Simulation summary

r2SCAN+rVV10 run on C14H12Cl2N2O in P-1 finished: me* = 8.00 m_e
r2SCAN+rVV10 run on C4H8Cl2GeO2 in C2/c finished: me* = 1.30 m_e
r2SCAN+U run on FeOF in Pmc21 finished: me* = 23.00 m_e
r2SCAN run on strontium cerium plutonium nitride (Sr4Ce3PuN8) in R-3m finished: me* = 13.00 m_e
PBEsol run on 21R-silicon carbide in R3m finished: me* = 0.50 m_e; vs measured: SiC (alpha, wurtzite, P63mc): electron mass = 0.6 m_e (300 K)
r2SCAN-L run on LaBiO2Cl2 in P4mm finished: me* = 0.34 m_e
HSE06 run on kesterite Cu2MnGeS4 finished: me* = 0.28 m_e
r2SCAN run on anorthite (CAS2) in P-1 finished: me* = 0.48 m_e
LDA run on strontium magnesium lead sulfide (Sr2MgPbS4) in P2/m finished: me* = 0.33 m_e
r2SCAN+U run on nickel carbonate in Pna21 finished: me* = 23.00 m_e
r2SCAN+U run on thallium manganese aluminum fluoride (TlMnAlF6) in P312 finished: me* = 1.00 m_e
r2SCAN run on strontium zirconium tungsten oxide (SrZrWO6) in P-31c finished: me* = 3.30 m_e